Calculated properties

At the HSE06 level, the La–Si complex (La_Hf–Si_Hf) in monoclinic HfO2 (space group P21/c, no. 14) shows an E_b (E_F at midgap, positive = bound) of 0.81 eV and an E_b (neutral pair from neutral constituents, positive = bound) of 1.31 eV.
According to r2SCAN, Fe2Ce2O5S2 (space group I4/mmm, no. 139) has a density-of-states mass of conduction electrons of 4.2 mₑ, a conduction band effective density of states N_c at 300 K of 2.1e+20 per cm³, an energy of the next same-spin conduction band above the lowest conduction band of 0.07 eV, a m_h of 0.92 mₑ, a hole density-of-states effective mass of 2.9 mₑ and a valence band effective density of states N_v at 300 K of 1.2e+20 per cm³.